Simulation summary

Crystal  Space group  Method  Result
Al2CoMn5Ta4  Amm2  DFT-r2SCAN  cell volume V (Z = 2) 339.1 Å³; volume per atom 14.13 Å³
Ta3Nb2In  C2/m  DFT-r2SCAN  unit cell volume 445.9 Å³; number of formula units Z 4
RbLiPb2S3  Cm  DFT-PBEsol  unit-cell volume 431.7 Å³; number of atoms in the cell 14; volume per atom 30.84 Å³
CdS  P63mc  Stillinger-Weber (force field)  cell volume (Z = 4) 198.6 Å³
CoSi  F-43m  DFT-PBE  volume of the conventional unit cell (Z = 4) 131.6 Å³
BaZnF4  P21/c  DFT-r2SCAN  volume of the conventional unit cell 707.0 Å³; number of formula units Z 8
V2NiLi6O6F3  P-31m  r2SCAN+U  unit cell volume 154.3 Å³; number of atoms in the cell 18
NbV2HfN4  P-6m2  DFT-r2SCAN  unit cell volume 78.69 Å³; number of atoms in the cell 8
Cu2MoTi3  P4/mmm  r2SCAN+rVV10  volume of the unit cell 88.00 Å³; number of atoms in the cell 6
NiAgPCl  R3m  PET-OMat-S (machine-learned potential)  volume of the unit cell (hexagonal axes, 12 atoms) 208.4 Å³
CdNa2I4  I-42m  DFT-r2SCAN  volume of the conventional unit cell 650.0 Å³; number of formula units Z 2
ZnIr2Mg2  Immm  DFT-r2SCAN  volume of the conventional unit cell 169.0 Å³; number of formula units Z 2